r²SCAN+U gives LiFePO4 (Cmcm) a vibrational free energy (50 K) of 86 meV/atom, a vibrational free energy (100 K) of 85 meV/atom, a vibrational free energy (200 K) of 78 meV/atom, a vibrational free energy (298 K) of 65 meV/atom, a vibrational free energy (600 K) of -8 meV/atom and a vibrational free energy (1000 K) of -156 meV/atom.
r²SCAN+rVV10 gives BaAg2ZrS4 (I222) a vibrational free energy (50 K) of 29 meV/atom, a vibrational free energy (100 K) of 23 meV/atom, a vibrational free energy (200 K) of -2 meV/atom, a vibrational free energy (298 K) of -37 meV/atom, a vibrational free energy (600 K) of -188 meV/atom and a vibrational free energy (1000 K) of -447 meV/atom.
r²SCAN+rVV10 gives Ba3Ag2Zn2P4 (P-3m1) a vibrational free energy (50 K) of 26 meV/atom, a vibrational free energy (100 K) of 21 meV/atom, a vibrational free energy (200 K) of -2 meV/atom, a vibrational free energy (298 K) of -36 meV/atom, a vibrational free energy (600 K) of -184 meV/atom and a vibrational free energy (1000 K) of -439 meV/atom.
r²SCAN predicts that bixbyite Tm2O3 has a vibrational free energy (50 K) of 59 meV/atom, a vibrational free energy (100 K) of 57 meV/atom, a vibrational free energy (200 K) of 46 meV/atom, a vibrational free energy (298 K) of 28 meV/atom, a vibrational free energy (600 K) of -66 meV/atom and a vibrational free energy (1000 K) of -248 meV/atom.